Simulation summary

Calculations on Li1 Se2 Ta1 [#187] with SCAN yield a hole mass (harmonic mean over directions) of 0.844 m_e. With MS1, we obtain for Mg1 Se2 Zr1 [#194] a hole mass (harmonic mean over directions) of 0.355 m_e. With GLLB-SC, we obtain for Mg2 S4 Ti1 [#164] a hole mass (harmonic mean over directions) of 1.064 m_e. Calculations on Al1 O8 Rb1 Se2 [#164] (at 16 GPa) with mBJ (remark: doubtful) yield a hole mass (harmonic mean over directions) of 2.622 m_e. With vdW-DF2, we obtain for Ba2 Cl1 N1 [#166] a hole mass (harmonic mean over directions) of 2.430 m_e. Calculations on Bi1 Ca2 Ga1 S5 [#36] (at 6 GPa) with PBEsol yield a hole mass (harmonic mean over directions) of 0.552 m_e. Calculations on Ag1 C4 In1 N2 P2 [#35] with AM05 yield a hole mass (harmonic mean over directions) of 2.117 m_e. With TASK, we obtain for Pb3 S3 Se1 Sn1 [#160] (remark: doubtful) a hole mass (harmonic mean over directions) of 0.153 m_e. Calculations on Po3Se4S2 [P1] with rVV10 yield a hole mass (harmonic mean over directions) of 0.259 m_e, a shear modulus (Hill average) of 17.54 GPa, a Young's modulus (Hill average) of 44.70 GPa, a highest zone-centre vibration of the computed cell of 247.8 cm⁻¹, an energy of mixing from PoSe2 and PoS2 in the C2/m structure of 6.826 meV/atom and a Poisson's ratio (Hill average) of 0.275. With PBEsol, we obtain for Ag2 Bi2 Cu1 Fr3 [#12] a hole mass (harmonic mean over directions) of 0.523 m_e, a shear modulus (Hill average) of 5.76 GPa, a Young's modulus (Hill average) of 15.49 GPa, a Poisson's ratio (Hill average) of 0.345 and a longitudinal speed of sound in a polycrystal of 1.794 km/s. With PBEsol, we obtain for C2 N4 Si1 [#224] (biaxially strained by +3% in the (001) plane, cell otherwise fixed) (remark: doubtful) a hole mass (harmonic mean over directions) of 0.913 m_e. With r²SCAN, we obtain for F6 Fr2 Na1 Tl1 [#225] (remark: doubtful) a hole mass (harmonic mean over directions) of 5.866 m_e. Calculations on F6 Mg2 Sr1 [#162] with r²SCAN (remark: doubtful) yield a hole mass (harmonic mean over directions) of 5.868 m_e. Calculations on Cu2HgSiS3Se [Cm] with WC yield a hole mass (harmonic mean over directions) of 0.315 m_e. With GLLB-SC, we obtain for Hg3Cd5S7Se [P3m1] a hole mass (harmonic mean over directions) of 0.289 m_e. Calculations on BeCuP [F-43m] with PBEsol yield a hole mass (harmonic mean over directions) of 0.260 m_e, a shear modulus (Hill average) of 48.42 GPa, a Young's modulus (Hill average) of 128.9 GPa, an elastic constant C11 of 182.2 GPa and an elastic constant C12 of 100.3 GPa. Calculations on Al4 Ga1 In1 P2 Sb4 [#8] with r2SCAN+SOC yield a hole mass (harmonic mean over directions) of 0.181 m_e and an energy of mixing from GaAl2PSb2 and InAl2PSb2 in the Imm2 structure of 1.108 meV/atom. With LDA, we obtain for BeSnPAs [I212121] a hole mass (harmonic mean over directions) of 0.179 m_e, a shear modulus (Hill average) of 48.08 GPa, a Young's modulus (Hill average) of 119.2 GPa, a Poisson's ratio (Hill average) of 0.239, a longitudinal speed of sound in a polycrystal of 5.427 km/s and a transverse speed of sound in a polycrystal of 3.177 km/s. With r2SCAN+rVV10, we obtain for Ge1 Hf1 S6 Zr1 [#156] a hole mass (harmonic mean over directions) of 0.714 m_e. With TASK, we obtain for Br4 Cl2 Pb3 [#164] a hole mass (harmonic mean over directions) of 3.006 m_e and a median energy of the optical transitions of 7.086 eV. Calculations on S1 Te6 Zn7 [#119] with PBEsol+D3 yield a hole mass (harmonic mean over directions) of 0.210 m_e. With MS0, we obtain for Hf2 N2 Se1 [#194] ((0001) biaxial strain, ε = +1.6%) a hole mass (harmonic mean over directions) of 0.419 m_e, an energy relative to the unstrained cell of 7.504 meV/atom and a mean in-plane stress, positive in tension of 5.397 GPa. Calculations on EuLiTeF [P4/nmm] with HSE06 (remark: doubtful) yield a hole mass (harmonic mean over directions) of 1.994 m_e. With HSE06, we obtain for Cu2 K1 P2 Rb3 [#6] (remark: doubtful) a hole mass (harmonic mean over directions) of 1.992 m_e. Calculations on Cd1 O3 Ti1 [#140] with PBEsol yield a hole mass (harmonic mean over directions) of 1.806 m_e. With HSE06+D3, we obtain for C2H6Zn [#14] (at 1 GPa) (remark: doubtful) a hole mass (harmonic mean over directions) of 1.559 m_e. With PBEsol+D3(BJ), we obtain for Cd4S2SeTe [I-42m] a hole mass (harmonic mean over directions) of 0.176 m_e. Calculations on Al1 Ga1 In4 N6 [#156] with PBEsol (remark: doubtful: the gap is so narrow that the bands may be inverted) yield a hole mass (harmonic mean over directions) of 0.122 m_e. Calculations on Ba4 O12 Pb1 Zr3 [#229] with r2SCAN+rVV10 (remark: doubtful) yield a hole mass (harmonic mean over directions) of 1.267 m_e. Calculations on Br6 In1 Na2 Sb1 [#146] with TASK yield a hole mass (harmonic mean over directions) of 0.599 m_e. With TASK, we obtain for C10H12N4O5S [P1] (remark: doubtful) a hole mass (harmonic mean over directions) of 5.229 m_e. With WC, we obtain for Br3 Cl1 Ge1 Tl2 [#71] a hole mass (harmonic mean over directions) of 0.129 m_e.